Computed values

| crystal | symmetry | system | functional | remark | result |
|---|---|---|---|---|---|
| orthorhombic LiSi2N3 | Cmc2_1, orthorhombic | Si on the Li site | r2SCAN with HSE06 band edges | - | PL band width W(300 K) for electron capture by the +2 state 0.72 eV |
| rhombohedral CsTmS2 | R-3m, rhombohedral | Cs on the Tm site | r2SCAN+rVV10 with HSE06 band edges | further charges may be stable | PL band width W(300 K) for electron capture by the -1 state 0.40 eV |
| tetragonal Ga2SbSe4 | P4/nnc, tetragonal | Se vacancy | r2SCAN+rVV10 with HSE06 band edges | - | emission bandwidth at 300 K for hole capture by a center of charge -2 0.38 eV |
| monoclinic lanthanum orthoantimonate | P2_1/c, monoclinic | O vacancy, crystallographic site 4e, x/a = 0.09, y/b = 0.12, z/c = 0.33 | r2SCAN with HSE06 band edges | further charges may be stable | emission bandwidth at 300 K for hole capture by a center of charge +1 0.75 eV |
| monoclinic tritin tetroxide | P2_1/c, monoclinic | O-site N, crystallographic site 4e, x/a = 0.1, y/b = 0.2, z/c = 0.72 | r2SCAN+rVV10 with HSE06 band edges | further charges may be stable | PL band width W(300 K) for electron capture by the 0 state 0.47 eV |
| trigonal BaSi4O9 | P321, trigonal | Si-site Al, 1a site at (0, 0, 0) | r2SCAN with HSE06 band edges | - | PL band width W(300 K) for electron capture by the 0 state 0.85 eV |
| cubic ordered In0.25Al0.75Sb | P-43m, cubic | In vacancy | r2SCAN+rVV10 with HSE06 band edges | - | PL band width W(300 K) for electron capture by the -1 state 0.22 eV |
| praseodymium indate perovskite | - | In-site Mg | r2SCAN with HSE06 band edges | - | PL band width W(300 K) for electron capture by the 0 state 0.58 eV |
| Y3ScO6 | R-3 | Cl on O's site, site 18f at 0.03 0.21 0.4 | r2SCAN with HSE06 band edges | - | emission bandwidth at 300 K for hole capture by a center of charge 0 0.68 eV |
| rhombohedral ordered MgBr0.5Cl1.5 | R-3m, rhombohedral | Br-site O | r2SCAN+rVV10 with HSE06 band edges | - | PL band width W(300 K) for electron capture by the 0 state 0.63 eV |
| wakefieldite (yttrium orthovanadate) | - | Y-site Mg | r2SCAN with HSE06 band edges | - | PL band width W(300 K) for electron capture by the 0 state 0.54 eV |
| quartz-type boron arsenate | P3_121, trigonal | As self-interstitial | r2SCAN with HSE06 band edges | further charges may be stable | emission bandwidth at 300 K for hole capture by a center of charge -1 0.68 eV |
| wurtzite GaN | P63mc | Mn on Ga's site | hybrid DFT (HSE06) | - | emission bandwidth at 300 K for hole capture by a center of charge -1 0.49 eV |
| tetragonal calcium tungsten oxide | - | Ca-site La | r2SCAN with HSE06 band edges | further charges may be stable | emission bandwidth at 300 K for hole capture by a center of charge 0 0.69 eV |
| orthorhombic Na2CuH3 | Cmce, orthorhombic | Cu-site Mg | r2SCAN with HSE06 band edges | - | emission bandwidth at 300 K for hole capture by a center of charge 0 0.75 eV |
| monoclinic barium magnesium disilicate | - | Mg vacancy | r2SCAN with HSE06 band edges | - | PL band width W(300 K) for electron capture by the -1 state 0.77 eV |
| orthorhombic hafnia | Pca2_1, orthorhombic | O-site As, 4a site at (0.13, 0.43, 0.36) | r2SCAN with HSE06 band edges | further charges may be stable | emission bandwidth at 300 K for hole capture by a center of charge -1 0.60 eV |
| rutile magnesium fluoride | P4_2/mnm, tetragonal | Mg-site Li | r2SCAN with HSE06 band edges | further charges may be stable | PL band width W(300 K) for electron capture by the 0 state 0.88 eV |
| luzonite-type In0.25Ga0.75P | P-43m, cubic | P on the In site | r2SCAN with HSE06 band edges | - | emission bandwidth at 300 K for hole capture by a center of charge +1 0.29 eV |
| triclinic ordered Hf0.875Zr0.125O2 | P1, triclinic | O-site F, 1a site at (0.19, 0.55, 0.4) | r2SCAN with HSE06 band edges | - | emission bandwidth at 300 K for hole capture by a center of charge 0 0.63 eV |
| 3R-molybdenum ditelluride | - | Mo-site Re | r2SCAN+rVV10 with HSE06 band edges | - | emission bandwidth at 300 K for hole capture by a center of charge 0 0.23 eV |
| aluminum nitride | - | Al-site Ni | r2SCAN with HSE06 band edges | - | PL band width W(300 K) for electron capture by the 0 state 0.57 eV |
| hexagonal gallium(II) sulfide | P-6m2, hexagonal | S-site Br, Wyckoff 2i, x = 2/3, y = 1/3, z = 0.15 | r2SCAN+rVV10 with HSE06 band edges | - | emission bandwidth at 300 K for hole capture by a center of charge 0 0.45 eV |
| TiNb3O6 | R-3 | O vacancy, site 18f at 0.03 0.21 0.67 | r2SCAN with HSE06 band edges | - | PL band width W(300 K) for electron capture by the +1 state 0.33 eV |